DFT results

a search for hops corrected in HSE06 (with a learned potential, which alone relaxed some or all structures) gives Ba2Y2O5 (space group C2/m) (ion: O, by: vacancy, directions: 3) (remark: here with no correction for the supercell's size) a migration barrier for O by vacancies in all three directions, by HSE06 of 1.40 eV.